formula & symmetry & case & functional & theoretical min. direct gap [eV] & measured \\
\hline
Xe & P6$_3$/mmc, #194 & (0001) plane strained biaxially by -2.4% & DFT (LDA) & 5.799 & unstrained Xe (solid, Fm-3m): band gap = 9.3 eV (55 K) \\